{"formula": "Cs4HgCdSn2", "sg": "C2/m", "xc": "r2SCAN+rVV10", "cell volume [Å³]": 715.2, "number of formula units Z": 2}